Computed values

YMgNi$_4$Sn$_2$ in R-3m; r²SCAN; Fermi-level DOS projected onto Y 4d orbitals (per eV per Y atom) 0.77; Fermi-level DOS projected onto Ni 3d orbitals (per eV per Ni atom) 0.65; Fermi-level DOS projected onto Sn 5s orbitals (per eV per Sn atom) 0.041; Fermi-level DOS projected onto Sn 5p orbitals (per eV per Sn atom) 0.44